Ba₂Ag₂NiO₂Se₂(105) slab in I4/mmm, tetragonal, terminated by half a layer of O over Ag by r2SCAN meta-GGA -> moment within spheres of topmost atoms (Ni) 1.36 μB